Calculated properties

Co2CuAl (space group Fm-3m) / r²SCAN / DOS within ~0.2 eV of EF: 1.020 states/eV per atom / ⟨vF⟩: 2.930 10⁵ m/s / degree of spin polarisation around EF: -59.93 % / maximum local spin moment: 1.232 Bohr magnetons
SiO2(001) [P41212] covered by orthorhombic GeS(001) / r²SCAN+rVV10 with HSE06 band edges / valence-band offset (film minus the substrate): 4.10 eV / conduction-band offset (film minus the substrate): -1.77 eV